Simulation summary

| formula | space group | system | method | result |
|---|---|---|---|---|
| Cu3Sn | Cmcm | at 300 K | r2SCAN meta-GGA | cubic-to-harmonic force ratio in percent at classical thermal displacements 24; percentage share of four-phonon interactions in the scattering of heat-conducting phonons 14 |
| FrUTe<sub>2</sub> | P6<sub>3</sub>/mmc | - | r2SCAN+rVV10 | E<sub>f</sub> -1.22 eV atom⁻¹ |
| Cs<sub>2</sub>CrH<sub>4</sub>F<sub>10</sub> | P2<sub>1</sub>/c | - | r2SCAN+U and HSE06 | ε<sub>∞</sub> 2.07; ionic contribution to the dielectric constant 3.20; refractive index n 1.44; optical birefringence 0.050; sub-bandgap reflectance 0.032; α<sub>el</sub> 15.6 Å³ per formula unit |
| La<sub>4</sub>N<sub>2</sub>S<sub>3</sub> | Pnnm | free carriers (electrons) | r2SCAN+SOC | Seebeck coefficient (1e+18 cm⁻³ doping, 600 K) -606 μV K⁻¹; Seebeck coefficient (1e+19 cm⁻³ doping, 600 K) -408 μV K⁻¹; Seebeck coefficient (1e+20 cm⁻³ doping, 600 K) -218 μV K⁻¹; Seebeck coefficient (1e+21 cm⁻³ doping, 600 K) -62 μV K⁻¹ |